Mg2Ti3O8 (space group P63mc), electrons by HSE06 + SOC → highest power factor over relaxation time (300 K) 23 ×10¹⁰ W/(m K² s), highest power factor over relaxation time (600 K) 40 ×10¹⁰ W/(m K² s), highest power factor over relaxation time (900 K) 47 ×10¹⁰ W/(m K² s)
rhombohedral Ba2NF (space group #166), electron transport by HSE06 + SOC → highest power factor over relaxation time (300 K) 11 ×10¹⁰ W/(m K² s), highest power factor over relaxation time (600 K) 30 ×10¹⁰ W/(m K² s), highest power factor over relaxation time (900 K) 56 ×10¹⁰ W/(m K² s)
triclinic Lu4Hf3O12 (space group #2), electron transport by HSE06 + SOC → highest power factor over relaxation time (300 K) 7.2 ×10¹⁰ W/(m K² s), highest power factor over relaxation time (600 K) 17 ×10¹⁰ W/(m K² s), highest power factor over relaxation time (900 K) 22 ×10¹⁰ W/(m K² s)
Cu2ZrTeSeS (space group C2/m), holes by HSE06 + SOC → highest power factor over relaxation time (300 K) 5.7 ×10¹⁰ W/(m K² s), highest power factor over relaxation time (600 K) 11 ×10¹⁰ W/(m K² s), highest power factor over relaxation time (900 K) 16 ×10¹⁰ W/(m K² s)
rhombohedral CdS (cadmium sulphide) (space group #160), electron transport by HSE06 + SOC → highest power factor over relaxation time (300 K) 1.7 ×10¹⁰ W/(m K² s), highest power factor over relaxation time (600 K) 4.6 ×10¹⁰ W/(m K² s), highest power factor over relaxation time (900 K) 8.5 ×10¹⁰ W/(m K² s)
rhombohedral ordered Ga0.25Al1.75O3 (space group #148), mobile holes (h⁺) by r2SCAN + SOC → highest power factor over relaxation time (300 K) 13 ×10¹⁰ W/(m K² s), highest power factor over relaxation time (600 K) 15 ×10¹⁰ W/(m K² s), highest power factor over relaxation time (900 K) 16 ×10¹⁰ W/(m K² s)
monoclinic Ba7Bi4O (space group #12), electron transport by HSE06 + SOC → highest power factor over relaxation time (300 K) 9.7 ×10¹⁰ W/(m K² s), highest power factor over relaxation time (600 K) 18 ×10¹⁰ W/(m K² s), highest power factor over relaxation time (900 K) 22 ×10¹⁰ W/(m K² s)
tetragonal ordered In0.5Ga0.5S (space group #140), mobile holes (h⁺) by r2SCAN + SOC (remark: The undoped crystal's own electrons and holes change the coefficient by 10 μV/K or more up to 10²⁰ per cm³ at 300 K, up to 10²⁰ at 600 K and up to 10²⁰ at 900 K, and the second set's often at heavier doping and lower temperature too. Those values, of which some even have their sign reversed, hang on the overlap, and on giving electrons and holes the same relaxation time. r2SCAN can close a real gap. HSE06 gives these bands no gap) → highest power factor over relaxation time (with a coefficient of at least 100 microvolt per K, 600 K) 42 ×10¹⁰ W/(m K² s)
CaZnPb (space group P63mc), holes by HSE06 + SOC → highest power factor over relaxation time (300 K) 0.88 ×10¹⁰ W/(m K² s), highest power factor over relaxation time (600 K) 2.9 ×10¹⁰ W/(m K² s), highest power factor over relaxation time (900 K) 4.3 ×10¹⁰ W/(m K² s)
monoclinic Ag3SiF7 (space group #8), electron transport by HSE06 + SOC → highest power factor over relaxation time (300 K) 3.3 ×10¹⁰ W/(m K² s), highest power factor over relaxation time (600 K) 9.0 ×10¹⁰ W/(m K² s), highest power factor over relaxation time (900 K) 16 ×10¹⁰ W/(m K² s)
monoclinic LaSiP3 (space group #14), electron transport by HSE06 + SOC → highest power factor over relaxation time (300 K) 14 ×10¹⁰ W/(m K² s), highest power factor over relaxation time (600 K) 35 ×10¹⁰ W/(m K² s), highest power factor over relaxation time (900 K) 55 ×10¹⁰ W/(m K² s)
gamma-tantalum oxynitride, electron transport by HSE06 + SOC → highest power factor over relaxation time (300 K) 12 ×10¹⁰ W/(m K² s), highest power factor over relaxation time (600 K) 31 ×10¹⁰ W/(m K² s), highest power factor over relaxation time (900 K) 47 ×10¹⁰ W/(m K² s)
rhombohedral Nb2O3 (niobium(III) oxide) (space group #148), electron transport by HSE06 + SOC (remark: The electrons are so heavy that they may hop rather than move in bands, which the calculation assumes) → highest power factor over relaxation time (300 K) 13 ×10¹⁰ W/(m K² s), highest power factor over relaxation time (600 K) 15 ×10¹⁰ W/(m K² s), highest power factor over relaxation time (900 K) 18 ×10¹⁰ W/(m K² s)
orthorhombic Mg2AsN3 (space group #36), mobile holes (h⁺) by HSE06 + SOC → highest power factor over relaxation time (with a coefficient of at least 100 microvolt per K, 300 K) 20 ×10¹⁰ W/(m K² s)
orthorhombic Sr2MgCrN4 (space group #59), electron transport by r2SCAN + SOC (remark: The undoped crystal's own electrons and holes change the coefficient by 10 μV/K or more up to 10¹⁸ per cm³ at 900 K, and the second set's often at heavier doping and lower temperature too. Those values hang on the gap, and on giving electrons and holes the same relaxation time. r2SCAN usually makes a gap too narrow. HSE06 gives these bands a gap of 1.97 eV) → highest power factor over relaxation time (300 K) 8.5 ×10¹⁰ W/(m K² s), highest power factor over relaxation time (600 K) 17 ×10¹⁰ W/(m K² s), highest power factor over relaxation time (900 K) 24 ×10¹⁰ W/(m K² s)
orthorhombic Cu2CdSnTe2S2 (space group #42), electron transport by HSE06 + SOC → highest power factor over relaxation time (300 K) 2.8 ×10¹⁰ W/(m K² s), highest power factor over relaxation time (600 K) 8.7 ×10¹⁰ W/(m K² s), highest power factor over relaxation time (900 K) 16 ×10¹⁰ W/(m K² s)